{"compound": "O₆SnSr₂Ti", "space_group": "I4/m, No. 87", "method": "rigid-ion Morse (force field)", "remark": "doubtful", "unit cell volume (Z = 2) [Å³]": 254.7}
{"compound": "cubic CdTe", "method": "r2SCAN", "unit-cell volume (8 atoms) [Å³]": 282.6}
{"compound": "La₂MnO₄", "space_group": "I4/mmm, No. 139", "method": "PET-OMat-S (machine-learned potential)", "unit-cell volume (14 atoms) [Å³]": 206.4}
{"compound": "BaCoSn3", "space_group": "I4mm", "method": "PBEsol", "unit-cell volume [Å³]": 245.1, "number of atoms in the cell": 10}
{"compound": "Au₂Nb", "space_group": "P6/mmm, No. 191", "method": "r2SCAN", "conventional cell volume [Å³]": 51.60, "number of atoms in the cell": 3, "volume per atom [Å³]": 17.20}
{"compound": "AsCdCs₄P", "space_group": "R3m, No. 160", "method": "PBEsol", "unit cell volume (hexagonal axes) [Å³]": 938.0, "number of atoms in the cell": 21, "volume per atom [Å³]": 44.67}
{"compound": "GdZnGa", "space_group": "P-6m2", "method": "PBE", "unit cell volume [Å³]": 62.58, "number of formula units Z": 1}
{"compound": "AlIn₂P₃", "space_group": "Cc, No. 9", "method": "r²SCAN+rVV10", "volume of the unit cell (24 atoms) [Å³]": 566.9}
{"compound": "Fe2SiGe", "space_group": "P4/mmm", "method": "vdW-DF2", "volume of the unit cell [Å³]": 48.70, "number of formula units Z": 1}
{"compound": "O₂Zr", "space_group": "Pca2₁, No. 29", "method": "PBEsol", "unit cell volume [Å³]": 134.8, "number of formula units Z": 4}
{"compound": "cubic CMo", "method": "PET-OMat-S (machine-learned potential)", "cell volume [Å³]": 83.30, "number of atoms in the cell": 8}
{"compound": "hexagonal Cl₃La", "space_group": "P6₃/m, No. 176", "method": "PBEsol", "volume of the conventional unit cell [Å³]": 206.0, "number of atoms in the cell": 8}
{"compound": "HV", "space_group": "Cccm, No. 66", "method": "r2SCAN", "conventional cell volume (Z = 4) [Å³]": 66.56, "volume per atom [Å³]": 8.320}
{"compound": "CaO₃Sb", "space_group": "C2/m, No. 12", "method": "LDA", "unit cell volume [Å³]": 267.5, "number of formula units Z": 4}
{"compound": "AlF₇Ni", "space_group": "P2₁, No. 4", "method": "r²SCAN+rVV10", "unit cell volume [Å³]": 399.2, "number of atoms in the cell": 36}
{"compound": "S₂SnSr", "space_group": "Pmn2₁, No. 31", "method": "WC", "conventional cell volume (8 atoms) [Å³]": 205.4, "volume per atom [Å³]": 25.68}